Calculated properties

IrNiO₆Pa in P4₂nm
functional: r2SCAN+U
mean atomic volume: 12.2 Å3/atom